DFT results

* Zr3Al2N (space group P4132): Boltzmann equation in the hybrid HSE06 relative coherence contribution to the lattice thermal conductivity at 300 K (BTE, HSE06) 2.09 %, mean phonon Γ/ω (HSE06, 300 K) 0.6 %
* AgZn2AlS4 (space group I-42m): Boltzmann equation in the hybrid HSE06 relative coherence contribution to the lattice thermal conductivity at 300 K (BTE, HSE06) 1.82 %, κph anisotropy ratio (max/min, 300 K, HSE06-BTE) 1.36, κL along the lowest-κ direction at 300 K (HSE06, BTE) 4.12 W m-1 K-1, mean relative phonon linewidth at 300 K (BTE, HSE06) 2.12 %, directionally averaged HSE06 κL at 300 K 5.11 W m-1 K-1